Simulation summary

- Mn9O8Cl2 (space group R-3m): r2SCAN+U (remark: the magnetic order is undecided) magnetization M 0.26 μB per atom
- SrCaPbFeO6 (space group F-43m): PET-OMat-S (machine-learned potential) lowest zone-center optical phonon frequency (negative if imaginary) -205.0 cm-1
- tetragonal PdPtZn₂ (space group P4/mmm): DFT (PBEsol) electrical resistivity of a square nanowire 8 nm wide at 300 K 11.3 uOhm cm
- tetragonal BaN₄TiW (space group I-4): HSE06 hybrid DFT volume per atom 19.4 Å3/atom
- hexagonal C₃U₂W (space group P6₃/mmc): r2SCAN meta-GGA E_f -0.23 eV/atom
- InB2N3 (space group P3m1): DFT-LDA hole conductivity effective mass (directional harmonic mean) 0.571 m0, polycrystalline shear modulus in the Voigt-Reuss-Hill approximation 122.0 GPa, aggregate Young's modulus Y (VRH) 313.7 GPa, stiffness matrix element C11 361.4 GPa, stiffness matrix element C12 168.1 GPa
- tetragonal Ba₂KO₁₀Ta₃ (space group I4mm): r2SCAN meta-GGA D_calc 7.04 g/cc, formation energy with respect to competing phases 34 meV atom⁻¹, atomisation energy per atom 6.73 eV/atom
- TbAl3 (space group R-3m): r2SCAN meta-GGA D_calc 5.17 g/cc, formation energy with respect to competing phases 15 meV atom⁻¹, density of states at the Fermi level 0.27 per eV per atom; vs experimental value: TbAl3 (hexagonal): density 5.124 g/cm³ (X-ray density)
- tetragonal Cu₂Hf (space group I4/mmm): r2SCAN meta-GGA E_f -0.13 eV/atom
- trigonal Mg₃O₈Si₂Zn (space group P-3m1): MACE-MPA-0+D3(BJ) (machine-learned potential) polycrystalline shear modulus in the Voigt-Reuss-Hill approximation 47.21 GPa, aggregate Young's modulus Y (VRH) 125.0 GPa, stiffness matrix element C11 153.1 GPa, stiffness matrix element C12 97.73 GPa, stiffness matrix element C13 65.14 GPa, stiffness matrix element C33 341.2 GPa
- hexagonal GdGeHPt (space group P-6m2): r2SCAN meta-GGA E_f -0.90 eV/atom
- monoclinic AsCd₃ClSe (space group Cm): r2SCAN meta-GGA calculated VBM–CBM gap 0.45 eV
- monoclinic ordered SnS₀.₅Se₁.₅ (space group P2₁/m), free-standing 2D crystal, 1-layer: PET-OMAD-S+D3(BJ) (machine-learned potential) cleaving energy 0.56 J/m²
- tetragonal CoIr₇OsRe (space group P4/nmm): r2SCAN meta-GGA magnetization M 0.26 μB per atom
- chalcopyrite GaLiSe₂: DFT-LDA lowest zone-center optical phonon frequency (negative if imaginary) 65.20 cm-1
- zinc-blende AlP, ε_[110] = -0.8%, uniaxial: r2SCAN meta-GGA static dielectric constant 9.5; vs experimental value: unstrained AlP (F-43m): static permittivity 9.8 (300 K)